We ran r²SCAN+rVV10 on the barium platinum sulfide BaPtS2 (Cmcm) and found that its calculated least direct gap with spin-orbit coupling is 0.21 eV.

We ran r2SCAN meta-GGA on the thallium tantalum vanadium oxide TlTaV2O8 (Pnma) and found that its calculated least direct gap with spin-orbit coupling is 3.07 eV.

We ran r2SCAN meta-GGA on AgBiO5Se (C2/c) and found that its calculated least direct gap with spin-orbit coupling is 0.92 eV.

When the cesium mercury zinc selenide Cs2HgZn2Se4 (C2/m) is calculated with r²SCAN+rVV10, the calculated least direct gap with spin-orbit coupling is 1.30 eV.

We ran r²SCAN+rVV10 on Sn4SI6 (C2/m) and found that its calculated least direct gap with spin-orbit coupling is 1.34 eV.

We ran r²SCAN+rVV10 on Sr3Sb4S9 (Pna2_1) and found that its calculated least direct gap with spin-orbit coupling is 1.26 eV.

We ran r2SCAN meta-GGA on AlCa2SbO6 (P2_1/c) and found that its calculated least direct gap with spin-orbit coupling is 4.24 eV.

We ran r2SCAN meta-GGA on CdSbAsO6 (P-31c) and found that its calculated least direct gap with spin-orbit coupling is 2.79 eV.

We ran r2SCAN meta-GGA on TaAg2SbO6 (Fm-3m) and found that its calculated least direct gap with spin-orbit coupling is 2.78 eV.

We ran r2SCAN meta-GGA on the lithium protactinium titanium oxide LiPaTiO5 (C2/c) and found that its calculated least direct gap with spin-orbit coupling is 3.37 eV.

When Rb3TlTe4 (Immm) is calculated with r²SCAN+rVV10, the calculated least direct gap with spin-orbit coupling is 0.28 eV.

When the barium palladium antimonide Ba3PdSb2 (Pnma) is calculated with r²SCAN+rVV10, the calculated least direct gap with spin-orbit coupling is 0.44 eV.

We ran r²SCAN+rVV10 on the strontium mercury bromide Sr3HgBr8 (R-3m) and found that its calculated least direct gap with spin-orbit coupling is 2.00 eV.

We ran r2SCAN meta-GGA on Ba4NpN5 (I4) and found that its calculated least direct gap with spin-orbit coupling is 0.55 eV.

We ran r²SCAN+rVV10 on (NH4)2Pt(C2O4)2·2H2O (P21/c) and found that its calculated least direct gap with spin-orbit coupling is 2.53 eV.

We ran r²SCAN+rVV10 on CdSb2H4F16 (P-1) and found that its calculated least direct gap with spin-orbit coupling is 5.50 eV.

We ran r²SCAN+rVV10 on Hg2SiS4 (I-42m) and found that its calculated least direct gap with spin-orbit coupling is 1.73 eV.

When SnCdAsP (I2_12_12_1) is calculated with r²SCAN+rVV10, the calculated least direct gap with spin-orbit coupling is 0.36 eV.

When RbICl2 (R-3m) is calculated with r²SCAN+rVV10, the calculated least direct gap with spin-orbit coupling is 2.53 eV.

We ran r2SCAN meta-GGA on CsSb2F7 (C2/c) and found that its calculated least direct gap with spin-orbit coupling is 4.85 eV.

We ran r2SCAN meta-GGA on CsSbO2 (C2/c) and found that its calculated least direct gap with spin-orbit coupling is 2.78 eV.

We ran r²SCAN+rVV10 on the calcium tin selenide CaSn5Se6 (C2/m) and found that its calculated least direct gap with spin-orbit coupling is 0.19 eV.

We ran r2SCAN meta-GGA on the copper indium hafnium sulfide CuInHfS3 (P2_1/m) and found that its calculated least direct gap with spin-orbit coupling is 0.87 eV.

We ran r2SCAN meta-GGA on the cesium sodium neptunium oxide CsNa2NpO5 (Immm) and found that its calculated least direct gap with spin-orbit coupling is 0.97 eV.